Calculated properties

Sr5Sn2P6 in Pbam by evGW0 => calculated band gap E_g 1.35 eV
monoclinic Y₂GeO₅ in P2₁/c by DFT-HSE06 => calculated band gap E_g 5.72 eV